Q: What does evGW0@r2SCAN give for Y2S2Se [Immm, no. 71] (+6.75% shear strain between [010] and [100])?
A: The computed bandgap is 3.1 eV.

Task: estimate the DFT-HSE06 result for Cu2Fe3NbP6O24 [P1, no. 1].
Answer: computed bandgap 3.0 eV

Task: estimate the DFT-r2SCAN result for SbO5S [P-1, no. 2].
Answer: computed bandgap 2.4 eV

Q: What does DFT-HSE06 give for ordered K1.5Na0.5Mg3SnO6 [C2/m, no. 12]?
A: The computed bandgap is 5.1 eV.

Task: estimate the evGW0@r2SCAN result for Bi2Sr2O7 [C2/m, no. 12].
Answer: computed bandgap 3.2 eV

Task: estimate the DFT-HSE06 result for RbCmS2 [P6_3/mmc, no. 194].
Answer: computed bandgap 3.1 eV

Q: What does DFT-HSE06 give for La8N5 [C2/m, no. 12]?
A: The computed bandgap is 0.0 eV.

Task: estimate the DFT-r2SCAN result for a sheet of Al2TeSe.
Answer: computed bandgap 2.0 eV

Q: What does DFT-PBEsol give for Ag4Mg2Sr [I4/mmm, no. 139]?
A: The computed bandgap is 0.0 eV.

Q: What does DFT-HSE06 give for CaCl2F8 [C2/m, no. 12]?
A: The computed bandgap is 5.1 eV.

Task: estimate the DFT-HSE06 result for Sr2BaF8 [Cm, no. 8].
Answer: computed bandgap 3.1 eV

Q: What does HSE06+D3(BJ) give for C3H5N3O4 [Cc, no. 9]?
A: The computed bandgap is 5.2 eV.

Task: estimate the DFT-HSE06 result for ZrInAgTe3 [P2_1/m, no. 11].
Answer: computed bandgap 0.2 eV

Task: estimate the DFT-r2SCAN result for Rh9WTa2 [P4/mmm, no. 123].
Answer: computed bandgap 0.0 eV

Q: What does DFT-HSE06 give for V4BaO9 [P2/c, no. 13]?
A: The computed bandgap is 2.7 eV.

Task: estimate the DFT-r2SCAN result for ScAu7Zn5 [Imm2].
Answer: computed bandgap 0.0 eV